Computed values

La2SiZn2 [C2/m] was studied in r2SCAN meta-GGA, where its absorption of a small sphere in water (400 to 700 nm) equals 18 μm²/μm³ and its absorption of a small sphere in water (700 to 1350 nm) equals 6.6 μm²/μm³.